Simulation summary

Calculations on hole-type charge carriers in tetragonal ordered Sn$_{0.25}$Ge$_{0.25}$Si$_{0.5}$ (I$\bar{4}$2d) with HSE06+SOC yield an absolute Seebeck coefficient S(T = 300 K) at doping level N = 1e+18 cm⁻³ of 411 μV K⁻¹, an absolute Seebeck coefficient S(T = 300 K) at doping level N = 1e+19 cm⁻³ of 224 μV K⁻¹, an absolute Seebeck coefficient S(T = 300 K) at doping level N = 1e+20 cm⁻³ of 91 μV K⁻¹ and an absolute Seebeck coefficient S(T = 300 K) at doping level N = 1e+21 cm⁻³ of 32 μV K⁻¹. With r2SCAN+SOC, we obtain for hole-type charge carriers in orthorhombic Ba$_2$ZnF$_6$ (barium zinc fluoride) (Cmce) (remark: The holes are so heavy that they may hop rather than move in bands, which the calculation assumes) an absolute Seebeck coefficient S(T = 300 K) at doping level N = 1e+18 cm⁻³ of 784 μV K⁻¹, an absolute Seebeck coefficient S(T = 300 K) at doping level N = 1e+19 cm⁻³ of 586 μV K⁻¹, an absolute Seebeck coefficient S(T = 300 K) at doping level N = 1e+20 cm⁻³ of 389 μV K⁻¹ and an absolute Seebeck coefficient S(T = 300 K) at doping level N = 1e+21 cm⁻³ of 198 μV K⁻¹. With r2SCAN+SOC, we obtain for hole-type charge carriers in tetragonal MgZn$_2$BeO$_4$ (magnesium zinc beryllium oxide) (I$\bar{4}$2m) an absolute Seebeck coefficient S(T = 300 K) at doping level N = 1e+18 cm⁻³ of 655 μV K⁻¹, an absolute Seebeck coefficient S(T = 300 K) at doping level N = 1e+19 cm⁻³ of 457 μV K⁻¹, an absolute Seebeck coefficient S(T = 300 K) at doping level N = 1e+20 cm⁻³ of 264 μV K⁻¹ and an absolute Seebeck coefficient S(T = 300 K) at doping level N = 1e+21 cm⁻³ of 108 μV K⁻¹. Calculations on electron carriers in rhombohedral SbAsTeSe$_2$ (R3m) with HSE06+SOC yield an absolute Seebeck coefficient S(T = 300 K) at doping level N = 1e+18 cm⁻³ of -229 μV K⁻¹, an absolute Seebeck coefficient S(T = 300 K) at doping level N = 1e+19 cm⁻³ of -94 μV K⁻¹ and an absolute Seebeck coefficient S(T = 300 K) at doping level N = 1e+20 cm⁻³ of -58 μV K⁻¹.